r2SCAN+SOC gives TiTaMoRu3 (P3m1, no. 156) a volume of the unit cell of 89.98 Å³ and a number of formula units Z of 1.

DFT-PBE gives Bi3O4Cl (P4/mmm, no. 123) a volume of the unit cell (8 atoms) of 145.1 Å³.